Computed values

1. Fe2RhPt [Pmmm]: DFT (r2SCAN) mean Bader basin volume (Fe) 10.0 Å³, mean Bader basin volume (Rh) 15.9 Å³, mean Bader basin volume (Pt) 18.1 Å³
2. barium cadmium pyrophosphate [P-1]: DFT (r2SCAN) rms displacement along one axis at 298 K (Ba) 0.096 Å, rms displacement along one axis at 298 K (Cd) 0.106 Å, rms displacement along one axis at 298 K (P) 0.081 Å, rms displacement along one axis at 298 K (O) 0.104 Å
3. Ag2Zn2Ga [C2/c]: DFT (r2SCAN) unscreened plasma energy of free electrons 7.61 eV, least unscreened plasma energy over polarisations 7.37 eV, lowest plasmon 11.83 eV, plasmonic quality −ε1/ε2 at 633 nm 0.45, sunlight absorbed by an opaque piece 26 %, daylight through a 10 nm film 15 %
4. C2H8Li2N10O3 [P-1]: r2SCAN+rVV10 bulk modulus 31 GPa
5. CoZn2Si [P6_3/mmc]: DFT (r2SCAN) interband ε2 (0.5 eV) 19, interband ε2 (0.75 eV) 16, interband ε2 (1 eV) 11, interband ε2 (1.25 eV) 15, interband ε2 (1.5 eV) 15, interband ε2 (2 eV) 13
6. TeSe2 [R-3m], As_Se defect: r2SCAN+rVV10 with HSE06 band edges unpaired electrons (charge +3) 0.00, unpaired electrons (charge +2) 1, unpaired electrons (charge -1) 0.00
7. Ba3CaSn2O9 [P-3m1]: DFT (r2SCAN) Curie temperature 210 K, mean field temperature 326 K, Curie Weiss temperature 326 K, magnon bandwidth 836 meV
8. LiBa2CuAs2 [P-6m2], on the lattice of LiBa2CuP2: hybrid DFT (HSE06) calculated smallest direct gap 1.079 eV
9. Y4Ru3Pd [P4/mmm]: DFT (r2SCAN) nearest neighbours (Y–Ru) 2.94 Å, nearest neighbours (Y–Pd) 2.98 Å
10. Sr2Pb2HoCu3O8 [P4/mmm]: DFT (r2SCAN) (remark: 4f levels left out) energy above hull 15 meV/atom, density 7.84 g/cm³, net moment without 4f moments 0.00 μB per formula unit, formation energy with spin-orbit coupling -1.907 eV/atom
11. Li2MgBr4 [Cmmm], Li on Mg's site, in the growth that favours it most: r2SCAN with HSE06 band edges (remark: further charges may be stable) formation energy with Fermi level at valence band top (charge 0) 1.42 eV, formation energy with Fermi level at valence band top (charge -1) 2.92 eV
12. HgCdTe2 [Pnma]: HSE06+D3 volume 31.9 Å³/atom